DFT results

GGA-PBEsol predicts that Y2Ag2Ga3 (space group #12) has a cell volume V of 273.6 Å³, a number of formula units Z of 2 and a volume per atom of 19.54 Å³.
r²SCAN gives KCrHfS4 (space group #10) a cell volume V of 170.9 Å³ and a number of atoms in the cell of 7.
r²SCAN+rVV10 gives TlBi3Te2I6 (space group C2) a cell volume V of 2005 Å³ and a number of formula units Z of 4.
LDA gives SbF3 (space group #40) a cell volume V of 228.5 Å³ and a number of atoms in the cell of 16.
r²SCAN predicts that Zr2MnFe3 (space group #166) has a cell volume V (hexagonal axes) of 272.2 Å³ and a number of formula units Z of 3.
optB86b-vdW gives AlS (space group #166) a cell volume V (hexagonal axes, Z = 6) of 262.7 Å³.
GGA-PBE gives YInN2 (space group R-3m) a cell volume V (hexagonal axes, Z = 3) of 168.0 Å³.
GGA-PBEsol predicts that Rb3VTe4 (space group I-43m) has a cell volume V of 639.7 Å³, a number of atoms in the cell of 16 and a volume per atom of 39.98 Å³.
PET-MAD-S 1.6 (machine-learned potential) gives Fr2SnCl4 (space group I4/mmm) a cell volume V (Z = 2) of 537.5 Å³ and a volume per atom of 38.40 Å³.
PBE+D3(BJ) predicts that WSeTe (space group #187) has a cell volume V (6 atoms) of 131.8 Å³ and a volume per atom of 21.96 Å³.
MS-B86bl gives Al4N2AsSb (space group #115) a cell volume V (Z = 1) of 134.8 Å³.
LDA predicts that HfAgNiCu (space group #47) has a cell volume V (Z = 1) of 56.89 Å³ and a volume per atom of 14.22 Å³.
GGA-PBE gives HfWZr4Ti2N8 (space group #139) a cell volume V (Z = 2) of 360.4 Å³.
r²SCAN gives La2GdO3 (space group #71) a cell volume V of 194.3 Å³ and a number of atoms in the cell of 12.
LDA predicts that Ga4SnSb2Se (space group #121) has a cell volume V of 428.3 Å³, a number of atoms in the cell of 16 and a volume per atom of 26.77 Å³.
GGA-PBEsol predicts that ScCoPd2 (space group #123) has a cell volume V (4 atoms) of 57.72 Å³ and a volume per atom of 14.43 Å³.
GGA-PBE gives ZrCuBi (space group #216) a cell volume V of 267.0 Å³, a number of formula units Z of 4 and a volume per atom of 22.25 Å³.
r²SCAN predicts that BeScAlO4 (space group #62) has a cell volume V (Z = 4) of 262.6 Å³ and a volume per atom of 9.380 Å³.
r²SCAN gives PdAgGa2 (space group C2/m) a cell volume V of 1054 Å³ and a number of formula units Z of 16.
GGA-PBEsol gives TiRhNiAl (space group #99) a cell volume V (Z = 1) of 52.79 Å³.
GGA-PBEsol predicts that LiGaO2 (space group #156) has a cell volume V of 43.14 Å³, a number of atoms in the cell of 4 and a volume per atom of 10.79 Å³.
r²SCAN gives EuNbF6 (space group #166) a cell volume V (hexagonal axes, Z = 3) of 501.1 Å³.
r²SCAN predicts that Bf-TiB has a cell volume V (8 atoms) of 84.64 Å³.
r²SCAN+D3(BJ)-ATM gives CaCdH2O2F2 (space group Pm) a cell volume V of 93.70 Å³, a number of formula units Z of 1 and a volume per atom of 11.71 Å³.
HSE gives SrLa2SnO6 (space group #14) a cell volume V of 313.8 Å³ and a number of formula units Z of 2.
PET-MAD-S 1.6+D3(BJ) (machine-learned potential) predicts that PbHg2ZnS4 (space group Pmm2) (remark: doubtful: it relaxed to a cell whose proportions differ from the given one's by over 8%) has a cell volume V of 199.5 Å³ and a number of formula units Z of 1.
r²SCAN+rVV10 predicts that Cs4PtSn9 (space group #67) has a cell volume V of 2446 Å³ and a number of atoms in the cell of 56.
LDA gives C5H4N2O3Te2 (space group #2) a cell volume V (32 atoms) of 401.0 Å³.
r²SCAN+rVV10 predicts that Sc2Be3C3 (space group #194) has a cell volume V of 152.3 Å³ and a number of formula units Z of 2.
GGA-PBE predicts that MnTa2O6 (space group #12) has a cell volume V (Z = 2) of 234.0 Å³.
r²SCAN+rVV10 predicts that TiN has a cell volume V of 75.85 Å³ and a number of atoms in the cell of 8.
MACE-MPA-0+D3(BJ) (machine-learned potential) gives CaO a cell volume V (Z = 4) of 109.6 Å³.